r2SCAN+U run on tetragonal Cr1 O4 Ti1 (space group No. 82) finished: magnetization M = 0.33 μ_B/atom